Calculated properties

## CdRuO4 [P2/c]
DFT-HSE06 results
calculated lowest direct bandgap: 1.32 eV

## MnAsS [#14]
DFT-r2SCAN results
zz component of the Mn electric-field-gradient tensor in its principal axis system: 1.02 ×10²¹ V/m²
η of the EFG at Mn: 0.54
magnitude of e²qQ/h at the Mn site: 8.14 MHz
highest nuclear quadrupole resonance frequency of manganese: 2.32 MHz
zz component of the As electric-field-gradient tensor in its principal axis system: 31.3 ×10²¹ V/m²
η of the EFG at As: 0.19

## LiTlCdSe3 [#8]
r2SCAN+rVV10 results
E_form: -0.72 eV/atom

## ordered Hg0.8Zn0.2S [#160]
r2SCAN+rVV10 results
calculated density: 7.03 g/cc
decomposition energy ΔE_d (compound minus competing phases): 59 meV atom⁻¹
atomization energy per atom: 2.31 eV/atom

## La2PdCu4Ge3 [P-4m2]
DFT-r2SCAN results
V/N: 18.1 Å³/atom

## MgZrO3 (magnesium zirconate) [#161]
DFT-r2SCAN results
shear modulus of elasticity: 89 GPa
Young's modulus E: 226 GPa

## Hf4ZrSTe9 [#8], nanosheet, 2 layers thick
vdW-DF3-opt2 results
electronic density of states near the Fermi level (within about 0.2 eV): 0.203 states/eV per atom

## ScCu5Sn2 [#123]
DFT-r2SCAN results
V/N: 15.3 Å³/atom

## TeSe2 [#12], +1% [001] uniaxial strain
optPBE-vdW results
calculated bandgap energy: 0.21 eV

## Zn3GeP2Se2 [Pm]
r2SCAN+rVV10 results
magnetic moment per atom: 0.00 Bohr magnetons per atom

## ordered SnSe0.5S0.5 [#11]
r2SCAN+rVV10 results
F_vib including zero-point energy at 50 K: 22 meV atom⁻¹
F_vib including zero-point energy at 100 K: 16 meV atom⁻¹
F_vib including zero-point energy at 200 K: -11 meV atom⁻¹
F_vib including zero-point energy at 298 K: -49 meV atom⁻¹
F_vib including zero-point energy at 600 K: -209 meV atom⁻¹
F_vib including zero-point energy at 1000 K: -481 meV atom⁻¹

## C4H10Cl2N10Zn [#15]
r2SCAN + SOC results
spin-orbit-induced spin splitting in the valence band: 0.00 meV
linear spin-splitting coefficient for holes: 0.00 eV Å
conduction-band spin splitting: 0.00 meV
SOC-induced spin-splitting parameter α (conduction band): 0.00 eV Å

## BeSO4 (beryllium sulfate) [#82], absolute temperature 600 K
DFT-r2SCAN results
grain-interior phonon thermal conductivity parallel to a at 100 nm grain size: 5.9 W m⁻¹ K⁻¹
κ_L ∥ b (within one 100 nm grain): 5.9 W m⁻¹ K⁻¹
lattice contribution to the thermal conductivity along c within one grain of size 100 nm: 4.8 W m⁻¹ K⁻¹

## ZnGePSb [Cm]
r2SCAN+SOC results
electronic density of states near the Fermi level (within about 0.4 eV): 0.048 states/eV per atom

## ScWC2 [#166]
DFT-r2SCAN results
lightness (L*): 71
CIELAB a*: 0.00
CIE 1976 b* coordinate: -1
CIELAB chroma: 1

## orthorhombic lanthanum indate [#62], In vacancy (V_In)
DFT-HSE06 results
remark: further charges may be stable
(3+/+) charge transition level above the VBM: 0.57 eV
(3+/+) charge transition level below the CBM: 3.73 eV
(+/3-) charge transition level above the VBM: 1.23 eV
(+/3-) charge transition level below the CBM: 3.08 eV